DFT results

1. triclinic C12H16F6N2O4V2 [P-1]: r2SCAN+rVV10 electrons per atom (filled shells, N 2p) 2.9, band centre from the valence band top (filled shells, N 2p) -7.27 eV, electrons per atom (filled shells, H 1s) 0.5, band centre from the valence band top (filled shells, H 1s) -7.43 eV, electrons per atom (filled shells, V 3d) 2.9, band centre from the valence band top (filled shells, V 3d) -3.55 eV